## orthorhombic Zn<sub>3</sub>N<sub>2</sub> (zinc nitride) (Fmmm, #69)
PBEsol results
remark: doubtful: it relaxed to a cell whose proportions differ from the given one's by over 8%
volume: 11.5 Å³/atom